Simulation summary

Li<sub>3</sub>Tl intermetallic [Fm-3m] was studied in r2SCAN, where its energy above the hull (EAH) equals 0.0 meV/atom, its cohesive energy equals 1.96 eV atom⁻¹, its DOS at E<sub>F</sub> equals 0.36 per eV per atom, its band-structure Sommerfeld coefficient γ<sub>band</sub> equals 3.44 mJ/(mol K²), its ρ<sub>calc</sub> equals 5.11 g cm⁻³ and its formation enthalpy with spin-orbit coupling equals -0.290 eV atom⁻¹.

In<sub>3</sub>Ga<sub>8</sub> intermetallic [Immm] was studied in r2SCAN, where its energy above the hull (EAH) equals 71 meV/atom, its cohesive energy equals 2.65 eV atom⁻¹, its DOS at E<sub>F</sub> equals 0.35 per eV per atom, its band-structure Sommerfeld coefficient γ<sub>band</sub> equals 9.2 mJ/(mol K²) and its ρ<sub>calc</sub> equals 6.37 g cm⁻³.

Y8ZnSe4S3 [R-3m] was studied in r2SCAN, where its energy above the hull (EAH) equals 9 meV/atom, its cohesive energy equals 5.26 eV atom⁻¹, its DOS at E<sub>F</sub> equals 0.49 per eV per atom, its band-structure Sommerfeld coefficient γ<sub>band</sub> equals 18.2 mJ/(mol K²) and its ρ<sub>calc</sub> equals 5.35 g cm⁻³.

Ba2PtRhO6 [C2/m] was studied in r2SCAN, where its energy above the hull (EAH) equals 49 meV/atom, its cohesive energy equals 4.98 eV atom⁻¹, its DOS at E<sub>F</sub> equals 0.34 per eV per atom, its band-structure Sommerfeld coefficient γ<sub>band</sub> equals 8.0 mJ/(mol K²), its ρ<sub>calc</sub> equals 7.97 g cm⁻³ and its formation enthalpy with spin-orbit coupling equals -1.765 eV atom⁻¹.

barium copper gallium sulfide (BaCu<sub>2</sub>GaS<sub>4</sub>) [I-42m] was studied in r2SCAN, where its energy above the hull (EAH) equals 71 meV/atom, its cohesive energy equals 4.04 eV atom⁻¹, its DOS at E<sub>F</sub> equals 0.37 per eV per atom, its band-structure Sommerfeld coefficient γ<sub>band</sub> equals 7.04 mJ/(mol K²) and its ρ<sub>calc</sub> equals 4.54 g cm⁻³.

Within r2SCAN, CaIrGa<sub>4</sub> intermetallic [Cmcm] is found to have an energy above the hull (EAH) of 76 meV/atom, a cohesive energy of 3.95 eV atom⁻¹, a DOS at E<sub>F</sub> of 0.36 per eV per atom, a band-structure Sommerfeld coefficient γ<sub>band</sub> of 5.04 mJ/(mol K²), a ρ<sub>calc</sub> of 7.74 g cm⁻³ and a formation enthalpy with spin-orbit coupling of -0.515 eV atom⁻¹.

WNi<sub>2</sub>Rh<sub>3</sub> intermetallic [Cmmm] was studied in r2SCAN, where its energy above the hull (EAH) equals 68 meV/atom, its cohesive energy equals 5.72 eV atom⁻¹, its DOS at E<sub>F</sub> equals 0.78 per eV per atom, its band-structure Sommerfeld coefficient γ<sub>band</sub> equals 10.98 mJ/(mol K²), its ρ<sub>calc</sub> equals 12.93 g cm⁻³ and its formation enthalpy with spin-orbit coupling equals -0.113 eV atom⁻¹.

BaMgIr intermetallic [P4/nmm] was studied in r2SCAN, where its energy above the hull (EAH) equals 61 meV/atom, its cohesive energy equals 3.88 eV atom⁻¹, its DOS at E<sub>F</sub> equals 0.53 per eV per atom, its band-structure Sommerfeld coefficient γ<sub>band</sub> equals 3.75 mJ/(mol K²), its ρ<sub>calc</sub> equals 7.73 g cm⁻³ and its formation enthalpy with spin-orbit coupling equals -0.220 eV atom⁻¹.

Cr<sub>3</sub>RhIr<sub>4</sub> intermetallic [I4/mmm] was studied in r2SCAN, where its energy above the hull (EAH) equals 0.0 meV/atom, its cohesive energy equals 5.78 eV atom⁻¹, its DOS at E<sub>F</sub> equals 0.73 per eV per atom, its band-structure Sommerfeld coefficient γ<sub>band</sub> equals 13.76 mJ/(mol K²), its ρ<sub>calc</sub> equals 15.61 g cm⁻³ and its formation enthalpy with spin-orbit coupling equals -0.237 eV atom⁻¹.

Within r2SCAN, YZrCo6B4 [Pmmm] is found to have an energy above the hull (EAH) of 44 meV/atom, a cohesive energy of 5.69 eV atom⁻¹, a DOS at E<sub>F</sub> of 0.22 per eV per atom, a band-structure Sommerfeld coefficient γ<sub>band</sub> of 6.2 mJ/(mol K²) and a ρ<sub>calc</sub> of 7.62 g cm⁻³.

Within r2SCAN, LaY<sub>2</sub>Al<sub>9</sub> intermetallic [R-3m] is found to have an energy above the hull (EAH) of 28 meV/atom, a cohesive energy of 4.15 eV atom⁻¹, a DOS at E<sub>F</sub> of 0.44 per eV per atom, a band-structure Sommerfeld coefficient γ<sub>band</sub> of 12.4 mJ/(mol K²) and a ρ<sub>calc</sub> of 3.88 g cm⁻³.

Within r2SCAN, calcium nickel niobium nitride (CaNiNb<sub>2</sub>N<sub>4</sub>) [Cmcm] is found to have an energy above the hull (EAH) of 53 meV/atom, a cohesive energy of 5.88 eV atom⁻¹, a DOS at E<sub>F</sub> of 0.31 per eV per atom, a band-structure Sommerfeld coefficient γ<sub>band</sub> of 5.84 mJ/(mol K²) and a ρ<sub>calc</sub> of 6.35 g cm⁻³.

Y6C4Te [Cmcm] was studied in r2SCAN, where its energy above the hull (EAH) equals 54 meV/atom, its cohesive energy equals 5.85 eV atom⁻¹, its DOS at E<sub>F</sub> equals 0.22 per eV per atom, its band-structure Sommerfeld coefficient γ<sub>band</sub> equals 5.6 mJ/(mol K²), its ρ<sub>calc</sub> equals 5.40 g cm⁻³ and its formation enthalpy with spin-orbit coupling equals -0.627 eV atom⁻¹.

Within r2SCAN, BaV8O16 [P-1] is found to have an energy above the hull (EAH) of 0.0 meV/atom, a cohesive energy of 6.15 eV atom⁻¹, a DOS at E<sub>F</sub> of 0.25 per eV per atom, a band-structure Sommerfeld coefficient γ<sub>band</sub> of 15.0 mJ/(mol K²) and a ρ<sub>calc</sub> of 4.65 g cm⁻³.

Ca<sub>2</sub>Cu<sub>3</sub>GaAl<sub>4</sub> intermetallic [P-4m2] was studied in r2SCAN, where its energy above the hull (EAH) equals 79 meV/atom, its cohesive energy equals 3.62 eV atom⁻¹, its DOS at E<sub>F</sub> equals 0.39 per eV per atom, its band-structure Sommerfeld coefficient γ<sub>band</sub> equals 9.2 mJ/(mol K²) and its ρ<sub>calc</sub> equals 4.09 g cm⁻³.

Within r2SCAN, Ti<sub>2</sub>Ta<sub>4</sub>W intermetallic [P-1] is found to have an energy above the hull (EAH) of 56 meV/atom, a cohesive energy of 7.00 eV atom⁻¹, a DOS at E<sub>F</sub> of 1.11 per eV per atom, a band-structure Sommerfeld coefficient γ<sub>band</sub> of 18.34 mJ/(mol K²), a ρ<sub>calc</sub> of 13.67 g cm⁻³ and a formation enthalpy with spin-orbit coupling of 0.018 eV atom⁻¹.

Within r2SCAN, Ca2Ni4ZnGa3 [P-4m2] is found to have an energy above the hull (EAH) of 62 meV/atom, a cohesive energy of 3.67 eV atom⁻¹, a DOS at E<sub>F</sub> of 0.51 per eV per atom, a band-structure Sommerfeld coefficient γ<sub>band</sub> of 12.0 mJ/(mol K²) and a ρ<sub>calc</sub> of 5.99 g cm⁻³.

Within r2SCAN+rVV10, silver palladium bromide (Ag<sub>2</sub>PdBr<sub>5</sub>) [Cmcm] is found to have an energy above the hull (EAH) of 30 meV/atom, a cohesive energy of 2.64 eV atom⁻¹, a DOS at E<sub>F</sub> of 0.24 per eV per atom, a band-structure Sommerfeld coefficient γ<sub>band</sub> of 4.48 mJ/(mol K²) and a ρ<sub>calc</sub> of 5.51 g cm⁻³.

V<sub>3</sub>Al intermetallic [P2<sub>1</sub>/m] was studied in r2SCAN, where its energy above the hull (EAH) equals 111 meV/atom, its cohesive energy equals 4.57 eV atom⁻¹, its DOS at E<sub>F</sub> equals 0.80 per eV per atom, its band-structure Sommerfeld coefficient γ<sub>band</sub> equals 7.56 mJ/(mol K²) and its ρ<sub>calc</sub> equals 5.37 g cm⁻³.

LiAuAl intermetallic [P6<sub>3</sub>/mmc] was studied in r2SCAN, where its energy above the hull (EAH) equals 0.0 meV/atom, its cohesive energy equals 3.41 eV atom⁻¹, its DOS at E<sub>F</sub> equals 0.27 per eV per atom, its band-structure Sommerfeld coefficient γ<sub>band</sub> equals 1.86 mJ/(mol K²), its ρ<sub>calc</sub> equals 8.15 g cm⁻³ and its formation enthalpy with spin-orbit coupling equals -0.564 eV atom⁻¹.

Within r2SCAN, zirconium silver carbide (Zr<sub>4</sub>AgC<sub>3</sub>) [P6<sub>3</sub>/mmc] is found to have an energy above the hull (EAH) of 42 meV/atom, a cohesive energy of 6.83 eV atom⁻¹, a DOS at E<sub>F</sub> of 0.41 per eV per atom, a band-structure Sommerfeld coefficient γ<sub>band</sub> of 7.68 mJ/(mol K²) and a ρ<sub>calc</sub> of 6.92 g cm⁻³.

Within r2SCAN, HfCuAl intermetallic [Amm2] is found to have an energy above the hull (EAH) of 58 meV/atom, a cohesive energy of 5.00 eV atom⁻¹, a DOS at E<sub>F</sub> of 0.55 per eV per atom, a band-structure Sommerfeld coefficient γ<sub>band</sub> of 3.87 mJ/(mol K²), a ρ<sub>calc</sub> of 9.41 g cm⁻³ and a formation enthalpy with spin-orbit coupling of -0.384 eV atom⁻¹.

bismuth copper zirconium sulfide (Bi<sub>2</sub>CuZrS<sub>5</sub>) [Cmc2<sub>1</sub>] was studied in r2SCAN+rVV10, where its energy above the hull (EAH) equals 65 meV/atom, its cohesive energy equals 4.19 eV atom⁻¹, its DOS at E<sub>F</sub> equals 0.23 per eV per atom, its band-structure Sommerfeld coefficient γ<sub>band</sub> equals 4.95 mJ/(mol K²), its ρ<sub>calc</sub> equals 6.26 g cm⁻³ and its formation enthalpy with spin-orbit coupling equals -0.767 eV atom⁻¹.

Sr<sub>3</sub>Mg<sub>7</sub>Sn<sub>4</sub> intermetallic [C2/m] was studied in r2SCAN, where its energy above the hull (EAH) equals 33 meV/atom, its cohesive energy equals 2.62 eV atom⁻¹, its DOS at E<sub>F</sub> equals 0.30 per eV per atom, its band-structure Sommerfeld coefficient γ<sub>band</sub> equals 10.1 mJ/(mol K²), its ρ<sub>calc</sub> equals 3.92 g cm⁻³ and its formation enthalpy with spin-orbit coupling equals -0.453 eV atom⁻¹.